Formula; Space group; Method; Result
VCs2Br5; I4mm; r²SCAN+SOC; "orbital moments (spins along c, V) -0.023 μB; orbital moments (spins along a, V) -0.033 μB"
Co2Mn; I4/mmm; r²SCAN+SOC; orbital moments (spins along a, Co) 0.064 μB